Computed values

LaY2N3 in C2/m was studied in r2SCAN+SOC (remark: The undoped crystal's own electrons and holes change the coefficient by 10 μV/K or more up to 10¹⁸ per cm³ at 600 K and up to 10¹⁹ at 900 K, and the second set's often at heavier doping and lower temperature too. Those values, of which some even have their sign reversed, hang on the gap, and on giving electrons and holes the same relaxation time. r2SCAN usually makes a gap too narrow. HSE06 gives these bands a gap of 1.04 eV), where its undoped Seebeck coefficient along the best-conducting direction at room temperature equals -571 μV/K, its undoped Seebeck coefficient along the best-conducting direction at 600 K equals -271 μV/K, its undoped Seebeck coefficient along the best-conducting direction at 900 K equals -196 μV/K, its zero-doping Seebeck coefficient at room temperature in the second most conductive principal direction equals -568 μV/K, its zero-doping Seebeck coefficient at 600 K in the second most conductive principal direction equals -156 μV/K and its zero-doping Seebeck coefficient at 900 K in the second most conductive principal direction equals -130 μV/K.
Mobile holes (h⁺) in Na3Al(HPO4)(PO4)(OH) in C2/m was studied in HSE06+SOC (remark: The holes are so heavy that they may hop rather than move in bands, which the calculation assumes), where its S at carrier concentration 1e+18 cm⁻³ and T = 300 K equals 745 μV/K, its S at carrier concentration 1e+19 cm⁻³ and T = 300 K equals 547 μV/K, its S at carrier concentration 1e+20 cm⁻³ and T = 300 K equals 347 μV/K and its S at carrier concentration 1e+21 cm⁻³ and T = 300 K equals 135 μV/K.